First-principles data

nickel sulfate [No. 31] (at 300 K) was studied in r²SCAN+U, where its a-axis lattice thermal conductivity of a single 100 nm grain equals 4.2 W/m-K, its b-axis lattice thermal conductivity of a single 100 nm grain equals 4.5 W/m-K and its lattice contribution to the thermal conductivity along c within one grain of size 100 nm equals 4.9 W/m-K.
The (112) surface of Fe3Pt4Al [Pmmm] was studied in r²SCAN, where its r²SCAN ΔE_ads(O) equals -0.408 eV.
Cs2MgCdAsP [I212121] was studied in PET-MAD-S 1.6 (machine-learned potential), where its polycrystalline shear wave velocity equals 1.898 km s⁻¹ and its elastic Debye temperature θ_D equals 200.0 K.
Within r²SCAN, LaMg4Pt [Pmma] is found to have a 11 component of the elastic stiffness tensor in Voigt notation of 67.4 GPa, a 12 component of the elastic stiffness tensor in Voigt notation of 46.0 GPa, a 13 component of the elastic stiffness tensor in Voigt notation of 37.2 GPa, a 22 component of the elastic stiffness tensor in Voigt notation of 67.0 GPa, a 23 component of the elastic stiffness tensor in Voigt notation of 37.7 GPa and a 33 component of the elastic stiffness tensor in Voigt notation of 88.6 GPa.
Sc4Ag3 [I4/mmm] was studied in r²SCAN, where its net magnetic moment μ equals 0.4 μB/atom.
C10H12CuN4O4 [No. 14] was studied in r²SCAN+rVV10, where its mean Bader charge on copper atoms equals 1.16 e, its mean Bader charge on carbon atoms equals 0.51 e, its mean Bader charge on oxygen atoms equals -1.25 e, its mean Bader charge on nitrogen atoms equals -0.83 e and its mean Bader charge on hydrogen atoms equals 0.17 e.
FeIr5 [No. 10] was studied in r²SCAN, where its shortest Fe–Ir bond length equals 2.67 Å and its nearest-neighbour spacing d(Ir–Ir) equals 2.68 Å.
Ta3V2CN4 [No. 187] was studied in r²SCAN, where its heat of formation equals -1.1 eV atom⁻¹.